Simulation summary

When monoclinic Pd$_8$GaGe$_2$ (C2/m) is calculated with r2SCAN, the ΔH$_f$ is -0.47 eV/atom. We ran PET-OMAD-S (machine-learned potential) on Ti6C (P-31m) and found that its wavenumber of the lowest-lying optical phonon at the Brillouin zone centre (negative if imaginary) is 149.6 cm^-1.